At the the Bethe-Salpeter equation (on r2SCAN's bands) level, Ca2BeN2 (I4/mmm, No. 139) (gap: HSE06) shows a binding energy of the lowest singlet exciton by the Bethe-Salpeter equation of 0.174 eV, a separation of the lowest singlet from the first that isn't dark of 174 meV and a height of the lowest singlet exciton above the lowest triplet of 15.9 meV.